First-principles data

MgPbSe$_{2}$ [P$\bar{3}$m1, trigonal]
functional: r²SCAN
unit-cell volume (Z = 1): 100.3 Å³

Lu2W2C3 [C2/m]
functional: r²SCAN
unit cell volume: 197.2 Å³
number of atoms in the cell: 14
volume per atom: 14.08 Å³

Sr(N$_{3}$)$_{2}$ (strontium diazide) [Fddd, orthorhombic]
functional: PBE0
volume of the unit cell: 851.2 Å³
number of formula units Z: 8

orthorhombic bixbyite dimanganese trioxide
functional: r2SCAN+U
unit cell volume (Z = 16): 848.8 Å³

Cs$_{2}$PdHgI$_{5}$Cl [Fmm2, orthorhombic]
functional: SevenNet-0 (machine-learned potential)
unit cell volume: 1730 Å³
number of formula units Z: 4
volume per atom: 43.26 Å³

YMn2Fe3 [P6mm]
functional: r²SCAN
volume of the unit cell (Z = 1): 94.02 Å³
volume per atom: 15.67 Å³

Mo3Al2Cu3 [P-4m2]
functional: r²SCAN
volume of the conventional unit cell: 111.5 Å³
number of atoms in the cell: 8
volume per atom: 13.93 Å³

Al$_{2}$InGaTeSe$_{3}$ [Pm, monoclinic]
functional: rev-vdW-DF2
unit-cell volume (16 atoms): 440.2 Å³

Y6Mg3ZnGa2 [Cm]
functional: GGA-PBEsol
unit cell volume: 573.1 Å³
number of formula units Z: 2
volume per atom: 23.88 Å³

AuAlSn2 [P-3m1]
functional: PET-MAD-S 1.6 (machine-learned potential)
unit cell volume (Z = 1): 92.23 Å³

MoPdSi [F$\bar{4}$3m, cubic]
functional: MACE-MPA-0 (machine-learned potential)
volume of the conventional unit cell: 196.9 Å³
number of atoms in the cell: 12
volume per atom: 16.41 Å³

PI$_{4}$Cl$_{3}$ [P$\bar{1}$, triclinic]
functional: r2SCAN+D4
unit cell volume: 640.0 Å³
number of formula units Z: 2